Computed values

## CsBiCrCl₆ (cesium bismuth chromium chloride) (space group C2)
HSE06 results
calculated minimum direct band gap: 3.28 eV
calculated electronic band gap E_g with SOC included: 3.05 eV

## intermetallic Ti₃ZnIn₂ (space group P4/mmm)
r2SCAN results
magnitude of C_Q(In): 231 MHz
highest ν_NQR(In): 38.5 MHz

## K₃Pm₂DyS₆ (potassium promethium dysprosium sulfide) (space group C2/m)
r2SCAN+rVV10 results
V/N: 26.5 A^3/atom

## YMnGeO₅ (space group P1̄)
r2SCAN+U results
largest sphere-integrated spin magnetic moment: 3.31 μB

## Y2GeC (space group R-3m)
PBEsol results
stiffness matrix element C13: 46.52 GPa
stiffness matrix element C33: 147.7 GPa
stiffness matrix element C44: 54.81 GPa
Hill-averaged Poisson ratio: 0.246
longitudinal wave velocity of the polycrystalline aggregate: 5.368 km s⁻¹
aggregate shear-wave velocity V_S: 3.117 km s⁻¹

## Mg4Ga15Al (space group P4/mmm)
r2SCAN results
unscreened plasma frequency: 8.74 eV
Fermi-surface rms average of v_F: 12.4 ×10⁵ m/s
ρ_0 × λ: 8.42 ×10⁻¹⁶ Ω m²
lowest plasma frequency ω_p: 8.08 eV
maximum Drude plasma frequency: 9.05 eV
ρλ product along the best axis: 7.79 ×10⁻¹⁶ Ω m²

## NiAs-type BaO, S on the O site (S_O)
HSE06 results
(0/+2) transition level above the valence band: 0.82 eV
(0/+2) transition level below the conduction band: 2.98 eV

## intermetallic In₂NiCu (space group P4/mmm)
r2SCAN results
D_calc: 9.237 g/cm3
average nearest-neighbor distance: 2.724 Å
lattice constant a: 3.180 Å
cell parameter along the c axis: 6.257 Å
mean distance d_avg of the 14 nearest atoms from the In site: 2.921 Å

## Y₂IrCuC (yttrium iridium copper carbide) (space group P4/mmm)
r2SCAN results
ratio of absorption cross-section to particle volume for a small sphere suspended in water at wavelengths of 400 to 700 nm: 17 μm²/μm³
ratio of absorption cross-section to particle volume for a small sphere suspended in water at wavelengths of 700 to 1350 nm: 8.0 μm²/μm³

## Zr2Mn6B (space group Fm-3m), spins up-up-down
PBEsol+SOC results
remark: doubtful
magnetic moment: 0.46 μB per atom

## Cs2Mn(SO4)2·6H2O (space group P21/c), (10-2) surface, ending in H over H and H
r2SCAN+U results
local magnetic moment of the topmost Mn atoms: 4.27 μB

## V(CO₃)₂ (space group P2₁/c), at 600 K
r2SCAN+U results
frequency below which phonons contribute 50% of κ_L: 82 1/cm
frequency below which phonons contribute 90% of κ_L: 378 1/cm

## Sr₃BiO₆ (strontium bismuth oxide) (space group R3̄)
r2SCAN results
unscreened plasma frequency: 0.72 eV
Fermi-surface rms average of v_F: 0.77 ×10⁵ m/s
ρ_0 × λ: 82.3 ×10⁻¹⁶ Ω m²
lowest plasma frequency ω_p: 0.60 eV
maximum Drude plasma frequency: 0.77 eV
ρλ product along the best axis: 75.4 ×10⁻¹⁶ Ω m²

## (1 1 2) intermetallic Ti₂RuCu₂ surface (space group I4/mmm)
r2SCAN results
work function: 3.88 eV

## KYb(C₂O₄)₂·4H₂O (space group C2/c)
r2SCAN+rVV10 results
zz component of the K electric-field-gradient tensor in its principal axis system: -1.44 ×10²¹ V/m²
EFG asymmetry parameter η at the K site: 0.41
magnitude of C_Q(K): 2.10 MHz
highest ν_NQR(K): 1.08 MHz

## InAl4P2As3 (space group Cm), (010) surface, 8.0 Å film
PBEsol results
surface ionization energy: 5.49 eV